Calculated properties

With revTPSS, we obtain for Li2ThGeSe2S2 (P2/m, #10) (remark: doubtful: it includes the strain energy of another functional's geometry) an energy of mixing from Li2ThGeSe4 and Li2ThGeS4 in the P2/m structure of 27.70 meV/atom.